Computed values

Within DFT-PBEsol, Al5SiS4 (I4/m) (at 8 GPa) is found to have a relative volume variation of -7.852 %.
Within DFT (r2SCAN), In3P2Sb (I4/mmm) (at 3 GPa) is found to have a relative volume variation of -3.846 %.
Within DFT (r2SCAN), ScZn3AlO6 (R3m) (at 3 GPa) is found to have a relative volume variation of -1.640 %.
Within DFT (r2SCAN), SnSi8C (R3m) (at 3 GPa) is found to have a relative volume variation of -3.050 %.
Ga2TeSe (P-3m1) (at 8 GPa) was studied in HSE06+D3, where its relative volume variation equals -16.72 %.
Al4TeSeS2 (R3m) (at 2 GPa) was studied in r2SCAN+D3(BJ), where its relative volume variation equals -5.545 %.
Within DFT (r2SCAN), Sc2InN3 (P-3m1) (at 2 GPa) is found to have a relative volume variation of -0.953 %.
Within DFT (r2SCAN), Li3NbO4 (I4/mmm) (at 3 GPa) is found to have a relative volume variation of -2.583 %.